| Formula | Space group | System | Method | Remark | Result |
|---|---|---|---|---|---|
| Y2O2(CO3) | Cmcm | - | DFT-r2SCAN | - | isochoric heat capacity (50 K) 18.4 J/(mol K); isochoric heat capacity (100 K) 58.4 J/(mol K); isochoric heat capacity (200 K) 110.4 J/(mol K); isochoric heat capacity (298 K) 137.6 J/(mol K); isochoric heat capacity (600 K) 173.6 J/(mol K); isochoric heat capacity (1000 K) 188.0 J/(mol K) |
| NbPtGe | P63mc | - | PBEsol+DMFT | - | electronic heat capacity coefficient γ 7.617 mJ/(mol K²) |
| RuAl3 | Cmcm | on the lattice of NiAl3 | PBEsol+DMFT | - | electronic heat capacity coefficient γ 3.648 mJ/(mol K²) |
| Sr2Ge | Fm-3m | element: Ge | harmonic phonons in HSE06 (as a correction to r²SCAN's) | - | ratio of the lowest phonon gap's upper edge to its lower (1 if there is no gap) by HSE06 1; zero-point energy by HSE06 18.9 meV per atom; vibrational entropy at 298 K by HSE06 133.5 J/(mol K); harmonic heat capacity at 298 K by HSE06 73.2 J/(mol K); mean frequency of Ge's vibrations by HSE06 114 cm⁻¹; mean force constant of Ge by HSE06 58 N/m |
| WMoVCrC2 | P4mm | - | PBEsol+DMFT | - | electronic heat capacity coefficient γ 7.074 mJ/(mol K²) |
| Ca4Pd2Au3 | P-3m1 | - | DFT-r2SCAN | - | energy above hull 113 meV/atom; cohesive energy 3.67 eV/atom; states at Fermi level 0.36 per eV per atom; unenhanced Sommerfeld coefficient 7.56 mJ/(mol K²); density 8.08 g/cm³; formation energy with spin-orbit coupling -0.693 eV/atom |
| YbHgSn | P63mc | - | DFT-r2SCAN | - | energy above hull 0.0 meV/atom; cohesive energy 2.50 eV/atom; states at Fermi level 0.23 per eV per atom; unenhanced Sommerfeld coefficient 1.62 mJ/(mol K²); density 10.6 g/cm³; formation energy with spin-orbit coupling -0.607 eV/atom |
| TiCu4As2P2 | R-3m | - | PET-MAD, harmonic, at constant volume, on a structure that the potential relaxed and DFT didn't | - | harmonic heat capacity at 298 K by a learned potential 208.8 J/(mol K) |
| NbAuLi | Cmme | - | PBEsol+DMFT | - | electronic heat capacity coefficient γ 4.005 mJ/(mol K²) |
| Ga2Se2S | I41md | - | r²SCAN+rVV10 | - | vibrational entropy (50 K) 25.5 J/(mol K); vibrational entropy (100 K) 65.5 J/(mol K); vibrational entropy (200 K) 129.0 J/(mol K); vibrational entropy (298 K) 173.5 J/(mol K); vibrational entropy (600 K) 257.0 J/(mol K); vibrational entropy (1000 K) 320.0 J/(mol K) |
| V6AlGe | Pm-3 | - | r²SCAN+DMFT at 600 K with a fixed double counting | - | magnetic ions' share of the states at the poorer edge of the gap by DMFT, taken as 0 if there is no gap or a wide band sets it 0.00 %; electronic heat capacity coefficient by DMFT 53.44 mJ/(mol K²) |
| Ti4PdBi | C2/m | - | DFT-r2SCAN | - | energy above hull 98 meV/atom; cohesive energy 4.44 eV/atom; states at Fermi level 0.87 per eV per atom; unenhanced Sommerfeld coefficient 12.30 mJ/(mol K²); density 7.91 g/cm³; formation energy with spin-orbit coupling -0.234 eV/atom |
| co-substituted AgAl (Pt on 2/10 Ag sites, Zn on 2/10 Al sites) | - | - | DFT-r2SCAN | it fails the test of stability | volume change on forming from the elements -0.477 %; heat of formation -0.129 eV/atom; energy above competing phases 0.18 eV/atom |
| Ba2LaAuO6 | R-3 | element: Au | a learned potential, harmonic, at constant volume, on a structure that the potential relaxed and DFT didn't | - | harmonic heat capacity at 298 K by a learned potential 204 J/(mol K) |
| Zr4C3N | Pm-3m | - | DFT-r2SCAN | - | energy above hull 0.0 meV/atom; cohesive energy 7.58 eV/atom; states at Fermi level 0.19 per eV per atom; unenhanced Sommerfeld coefficient 3.52 mJ/(mol K²); density 6.72 g/cm³ |
| 1T-TiSe2 | - | +4.5% shear strain between [1-100] and [0001] | PBEsol+DMFT | - | electronic heat capacity coefficient γ 1.713 mJ/(mol K²) |
| PdPtCuAg | R3m | - | DFT-r2SCAN | - | energy above hull 39 meV/atom; cohesive energy 4.23 eV/atom; states at Fermi level 0.42 per eV per atom; unenhanced Sommerfeld coefficient 3.96 mJ/(mol K²); density 13.3 g/cm³; formation energy with spin-orbit coupling -0.086 eV/atom |
| MoIrAl3 | Pnma | - | PET-OMat, harmonic, on a structure that the potential relaxed and DFT didn't | - | ratio of the lowest phonon gap's upper edge to its lower (1 if there is no gap) by a learned potential 1; zero-point energy by a learned potential 42.6 meV per atom; vibrational entropy at 298 K by a learned potential 133.5 J/(mol K) |
| Au2TaAl | P4mm | - | DFT-r2SCAN | - | energy above hull 35 meV/atom; cohesive energy 4.86 eV/atom; states at Fermi level 0.25 per eV per atom; unenhanced Sommerfeld coefficient 2.36 mJ/(mol K²); density 14.94 g/cm³; formation energy with spin-orbit coupling -0.274 eV/atom |
| Li2VBr4 | Cmmm | - | r²SCAN+U | - | vibrational entropy (50 K) 33.6 J/(mol K); vibrational entropy (100 K) 98.0 J/(mol K); vibrational entropy (200 K) 196.0 J/(mol K); vibrational entropy (298 K) 260.4 J/(mol K); vibrational entropy (600 K) 379.4 J/(mol K); vibrational entropy (1000 K) 468.3 J/(mol K) |
| amorphous Si0.56Mg0.44O1.56 | - | - | r²SCAN+rVV10 | a learned potential made the glass | vibrational entropy at 300 K 1.79 k_B per atom; zero-point energy 93.1 meV/atom |
| TiWMoCo | Imm2 | +1% uniaxial strain along [010] | PBEsol+DMFT | - | electronic heat capacity coefficient γ 15.900 mJ/(mol K²) |
| Sc2Pt | Pnma | - | DFT-r2SCAN | - | energy above hull 0.0 meV/atom; cohesive energy 5.63 eV/atom; states at Fermi level 0.96 per eV per atom; unenhanced Sommerfeld coefficient 6.78 mJ/(mol K²); density 7.75 g/cm³; formation energy with spin-orbit coupling -1.046 eV/atom |
| HfSe | P-6m2 | - | DFT-r2SCAN | - | energy above hull 0.0 meV/atom; cohesive energy 5.78 eV/atom; states at Fermi level 0.06 per eV per atom; unenhanced Sommerfeld coefficient 0.30 mJ/(mol K²); density 11.06 g/cm³; formation energy with spin-orbit coupling -1.329 eV/atom |
| CrMnFe6 | R-3m | - | DFT-r2SCAN | - | energy above hull 97 meV/atom; cohesive energy 4.24 eV/atom; states at Fermi level 0.78 per eV per atom; unenhanced Sommerfeld coefficient 14.72 mJ/(mol K²); density 7.58 g/cm³ |
| amorphous Si36La14Te50 oxide | - | - | r²SCAN+rVV10 | a learned potential made the glass | vibrational entropy at 300 K 2.51 k_B per atom; zero-point energy 75.7 meV/atom |
| Ni5Pt2Zn2 | P-1 | - | DFT-r2SCAN | - | energy above hull 98 meV/atom; cohesive energy 4.36 eV/atom; states at Fermi level 0.76 per eV per atom; unenhanced Sommerfeld coefficient 16.20 mJ/(mol K²); density 12.27 g/cm³; formation energy with spin-orbit coupling -0.178 eV/atom |
| CsNiS | C2/m | - | r²SCAN+rVV10 | - | energy above hull 46 meV/atom; cohesive energy 3.76 eV/atom; states at Fermi level 0.29 per eV per atom; unenhanced Sommerfeld coefficient 2.04 mJ/(mol K²); density 4.76 g/cm³ |
| NO2F | Cmcm | - | a learned potential, harmonic, on a structure that the potential relaxed and DFT didn't | - | ratio of the lowest phonon gap's upper edge to its lower (1 if there is no gap) by a learned potential 1.18; zero-point energy by a learned potential 97.0 meV per atom; vibrational entropy at 298 K by a learned potential 115.2 J/(mol K) |
| WCrP2 | Pmc21 | - | DFT-r2SCAN | - | energy above hull 78 meV/atom; cohesive energy 4.99 eV/atom; states at Fermi level 0.49 per eV per atom; unenhanced Sommerfeld coefficient 4.60 mJ/(mol K²); density 9.01 g/cm³; formation energy with spin-orbit coupling -0.424 eV/atom |
| Hf3MoAl2 | P-3m1 | - | PBEsol+DMFT | - | electronic heat capacity coefficient γ 3.090 mJ/(mol K²) |
| reedmergnerite (NaSi3BO8) | - | - | DFT-r2SCAN | - | vibrational entropy (50 K) 10 J/(mol K); vibrational entropy (100 K) 42 J/(mol K); vibrational entropy (200 K) 113 J/(mol K); vibrational entropy (298 K) 181 J/(mol K); vibrational entropy (600 K) 344 J/(mol K); vibrational entropy (1000 K) 491 J/(mol K) |